Calculated properties

K2O6TaV in Fm-3m, #225 was studied in MACE-MPA-0 (machine-learned potential), where its unit cell volume equals 490.1 Å³ and its number of formula units Z equals 4.
KN3 in P4/mmm, #123 was studied in SevenNet-l3i5+D3(BJ) (machine-learned potential), where its unit cell volume equals 68.87 Å³ and its number of atoms in the cell equals 4.
Within r2SCAN+U, CrCsO8W2 in P-3m1, #164 is found to have a unit cell volume of 226.4 Å³, a number of atoms in the cell of 12 and a volume per atom of 18.87 Å³.
Within r2SCAN+rVV10, Cl2I in P1, #1 is found to have a unit cell volume of 204.9 Å³, a number of atoms in the cell of 6 and a volume per atom of 34.15 Å³.
Within r2SCAN+rVV10, HoITe in Pmmn, #59 is found to have a unit cell volume of 224.1 Å³ and a number of atoms in the cell of 6.
Within r2SCANh, Bi8NbO28Ta3Y4 in P2/m, #10 is found to have a unit cell volume of 615.6 Å³ and a number of formula units Z of 1.
HfSe8Ti3 in I-42m, #121 was studied in MACE-MPA-0 (machine-learned potential), where its unit cell volume equals 536.3 Å³ and its number of atoms in the cell equals 24.
Within DFT-r2SCAN, AgNa3O6Sn2 in C2/m, #12 is found to have a unit cell volume (24 atoms) of 298.3 Å³.